Simulation summary

r²SCAN predicts that gallium-site lanthanum (LaGa) in amorphous Ga40O60 (at.%) (mean over sites, Fermi level at the valence band's top, against double hcp La and α-Ga) (remark: the same calculation in HSE06 failed its lab check; a learned potential made the glass) has a formation energy in charge state +1 of -3.78 eV and a formation energy in charge state 0 of -3.56 eV.
r²SCAN gives hafnium-site tungsten (WHf) in amorphous Hf16.67Si16.67O66.67 (at.%) (average over sites, Fermi level at the valence band maximum, μ_W from bcc W and μ_Hf from hcp Hf) (remark: the same calculation in HSE06 failed its lab check; a learned potential made the glass) a formation energy in charge state +2 of 1.22 eV, a formation energy in charge state +1 of 3.27 eV, a formation energy in charge state 0 of 6.21 eV and a formation energy in charge state -1 of 10.06 eV.
r²SCAN predicts that a calcium interstitial defect (Ca(i)) in amorphous N57.14Si42.86 (average over defect sites, EF − E_VBM = 0 eV, fcc Ca reference) (remark: the same calculation in HSE06 failed its lab check in oxides; a learned potential made the glass) has a formation energy in charge state +2 of -3.59 eV and a formation energy in charge state +1 of -1.97 eV.
r²SCAN predicts that indium-site molybdenum (MoIn) in amorphous In40O60 (at.%) (site-averaged, EF at the VBM, referenced to bcc Mo and tetragonal In) (remark: the same calculation in HSE06 failed its lab check; a learned potential made the glass; only 1 of 6 sites gave a value) has a formation energy in charge state +1 of -1.67 eV.
r²SCAN predicts that aluminum-site magnesium (MgAl) in amorphous Zr18.18Al18.18O63.64 (at.%) (averaged over sites, EF − Ev = 0, μ(Mg) = E(hcp Mg) and μ(Al) = E(fcc Al) per atom) (remark: the same calculation in HSE06 failed its lab check; a learned potential made the glass) has a formation energy in charge state 0 of 3.23 eV and a formation energy in charge state -1 of 3.55 eV.
r²SCAN predicts that interstitial Li in amorphous MgAl2O4 (mean over sites, Fermi level at the valence band's top, against bcc Li) (remark: the same calculation in HSE06 failed its lab check; a learned potential made the glass) has a formation energy in charge state +1 of -3.49 eV and a formation energy in charge state 0 of 0.68 eV.
r²SCAN predicts that a pair of cation and anion vacancies (Schottky defect) in rocksalt potassium bromide has a formation energy with the defects far apart and fully ionised of 2.22 eV.
RPA+ on HSE06's orbitals predicts that a pair of cation and anion vacancies (Schottky defect) in rocksalt magnesium monosulfide (remark: not checked against measurements) has a formation energy with the defects far apart and fully ionised of 4.08 eV.